GGA-PBE run on ZrTiGe2 (P4/mmm) finished: unit cell volume = 76.81 Å³, number of formula units Z = 1
MACE-MPA-0 (machine-learned potential) run on ZrSi2O6 (No. 21) finished: conventional cell volume (Z = 2) = 315.0 Å³